Calculated properties

Within r2SCAN+D3(BJ), Hg6SeS5 in P1 is found to have a conventional cell volume of 294.2 Å³ and a number of atoms in the cell of 12.
Within rev-vdW-DF2, β-lead monoxide is found to have a conventional cell volume of 157.2 Å³ and a number of atoms in the cell of 8.
ordered Hg0.6Zn0.4S0.2Te0.8 in Cm was studied in Stillinger-Weber (force field), where its conventional cell volume (20 atoms) equals 591.3 Å³.
Within CHGNet 0.3.0 (machine-learned potential), ZnBeSe2 in P-4m2 is found to have a conventional cell volume (4 atoms) of 80.10 Å³.
Within r2SCAN+rVV10, BaIr2B2 in I4/mmm is found to have a conventional cell volume of 175.3 Å³ and a number of atoms in the cell of 10.
NiLuGe3 in Cmmm was studied in r²SCAN, where its conventional cell volume (Z = 4) equals 346.4 Å³.
Within r²SCAN, V3Nb3C4 in Amm2 is found to have a conventional cell volume of 216.8 Å³ and a number of atoms in the cell of 20.
WMo3Te8 in P-6m2 was studied in rVV10, where its conventional cell volume equals 320.9 Å³ and its number of atoms in the cell equals 12.
Within PBE+D3, LGSe in Pna21 is found to have a conventional cell volume of 365.6 Å³, a number of formula units Z of 4 and a volume per atom of 22.85 Å³.
AuPt in P4/mmm was studied in EAM (force field), where its conventional cell volume (Z = 1) equals 34.10 Å³.
Within r2SCAN+rVV10, Bi3PtTe in P21/m is found to have a conventional cell volume (Z = 2) of 290.5 Å³.
Al2GaLuO6 in P4/mmm was studied in rev-vdW-DF2, where its conventional cell volume (10 atoms) equals 98.93 Å³.
Within HSE, Fe2LaCaC2 in Imma is found to have a conventional cell volume of 399.3 Å³ and a number of atoms in the cell of 24.
Within HSE, Ag4IrCu in I422 is found to have a conventional cell volume of 206.2 Å³ and a number of formula units Z of 2.
Mg2PdGaO6 in R3 was studied in SevenNet-l3i5 (machine-learned potential), where its conventional cell volume (hexagonal axes) equals 316.9 Å³, its number of formula units Z equals 3 and its volume per atom equals 10.56 Å³.
Within rVV10, bcc sodium is found to have a conventional cell volume (2 atoms) of 70.55 Å³ and a volume per atom of 35.27 Å³.
RaP2O6 in P-31m was studied in r2SCAN+D4, where its conventional cell volume (Z = 1) equals 109.0 Å³.
Within optB86b-vdW, Ba2ZnGe in R3m is found to have a conventional cell volume (hexagonal axes) of 440.8 Å³ and a number of atoms in the cell of 12.
Sn6S2SeTe3 in C2/m was studied in GGA-PBEsol, where its conventional cell volume (24 atoms) equals 661.8 Å³.
HgSb2SeSCl2 in Cm was studied in GGA-PBEsol, where its conventional cell volume (Z = 2) equals 373.5 Å³.
Within DFT-LDA, Ga4As3Bi in P-43m is found to have a conventional cell volume of 196.9 Å³ and a number of formula units Z of 1.
Within PET-MAD-S 1.6 (machine-learned potential), RhIrBa2As2F2 in P-4m2 is found to have a conventional cell volume of 164.2 Å³ and a number of formula units Z of 1.
Within PET-OMATPES (a learned potential that was trained on r2SCAN), at its own relaxed structure and not DFT's, AlB2-type lutetium diboride in P6/mmm is found to have a conventional cell volume (Z = 1) of 33.57 Å³.
Within r²SCAN, Rb2SeCl4IBr in I4mm is found to have a conventional cell volume of 575.9 Å³, a number of atoms in the cell of 18 and a volume per atom of 31.99 Å³.